Computed values

Calculations on Zr2Fe3Si (P63/mmc) with r²SCAN yield a magnetic moment at the Zr site of -0.59 μ_B and a magnetic moment at the Fe site of 2.23 μ_B. With r²SCAN, we obtain for CaFe12B6 (R-3m) a magnetic moment at the Ca site of -0.10 μ_B and a magnetic moment at the B site of -0.20 μ_B.